When Ag7Zn7Fe3GaO3F27 (P3) is calculated with DFT (r2SCAN), the μ₀M (noncollinearity allowed) is 0.00 T and the E_FM − E_min (minimum over collinear and non-collinear orders) is 311 meV per magnetic atom.